DFT results

## ZnNiNb₂ (No. 123)
r²SCAN results
permittivity at 633 nm (ε1): 1.1
permittivity at 633 nm (ε2): 19

## SnGa₉In₂ (No. 123)
r²SCAN results
permittivity at 633 nm (ε1): -54
permittivity at 633 nm (ε2): 22

## SnMgSrBa (No. 216)
r²SCAN results
permittivity at 633 nm (ε1): 1.4
permittivity at 633 nm (ε2): 20

## AgPt₆KB₂ (No. 191)
r²SCAN results
permittivity at 633 nm (ε1): -10
permittivity at 633 nm (ε2): 16

## AgCaO₂ (No. 51)
r²SCAN results
permittivity at 633 nm (ε1): 2.2
permittivity at 633 nm (ε2): 9.8

## Sn₂Pd₂Sr (No. 11)
r²SCAN results
permittivity at 633 nm (ε1): -11
permittivity at 633 nm (ε2): 9.4

## Zn₂Ca₃Ge₂ (No. 12)
r²SCAN results
permittivity at 633 nm (ε1): 6.5
permittivity at 633 nm (ε2): 20

## VTi₇N₈ (No. 225)
r²SCAN results
permittivity at 633 nm (ε1): -11
permittivity at 633 nm (ε2): 6.3

## SrMgN (Cmcm)
r2SCAN+rVV10 results
permittivity at 633 nm (ε1): 1.7
permittivity at 633 nm (ε2): 0.56

## ZrMg₂N₂ (No. 164)
r2SCAN+rVV10 results
permittivity at 633 nm (ε1): -0.77
permittivity at 633 nm (ε2): 4.4

## PtY₆Se₃S₂ (No. 12)
r²SCAN results
permittivity at 633 nm (ε1): -2.9
permittivity at 633 nm (ε2): 6.9

## In₂Sr₆O (No. 225)
r²SCAN results
permittivity at 633 nm (ε1): -0.08
permittivity at 633 nm (ε2): 13

## GaAuV₄C₂ (No. 187)
r²SCAN results
permittivity at 633 nm (ε1): 0.17
permittivity at 633 nm (ε2): 27

## Zn₅CuCa₆ (No. 65)
r²SCAN results
permittivity at 633 nm (ε1): -3.1
permittivity at 633 nm (ε2): 5.2

## BiHgSb (No. 11)
r2SCAN+rVV10 results
permittivity at 633 nm (ε1): 23
permittivity at 633 nm (ε2): 20

## AlPtY₂ (No. 11)
r²SCAN results
permittivity at 633 nm (ε1): -6.3
permittivity at 633 nm (ε2): 14

## AlZn₃Ag₄Ba₂ (No. 115)
r²SCAN results
permittivity at 633 nm (ε1): -14
permittivity at 633 nm (ε2): 18

## HfZr2TaN4 (P2/m)
r²SCAN results
permittivity at 633 nm (ε1): -19
permittivity at 633 nm (ε2): 3.3

## NiNpSi₃ (No. 107)
r²SCAN results
permittivity at 633 nm (ε1): 7.1
permittivity at 633 nm (ε2): 25

## Zn2Ga3Al (Cmmm)
r²SCAN results
permittivity at 633 nm (ε1): -45
permittivity at 633 nm (ε2): 27

## Ca2PtCu3Al4 (P-4m2)
r²SCAN results
permittivity at 633 nm (ε1): -13
permittivity at 633 nm (ε2): 13

## Sn₂Ti₅As₂ (No. 64)
r²SCAN results
permittivity at 633 nm (ε1): 3.1
permittivity at 633 nm (ε2): 16

## SnCa₂Ge (No. 11)
r²SCAN results
permittivity at 633 nm (ε1): 17
permittivity at 633 nm (ε2): 10

## Zr₅Sc (No. 38)
r²SCAN results
permittivity at 633 nm (ε1): -2.5
permittivity at 633 nm (ε2): 29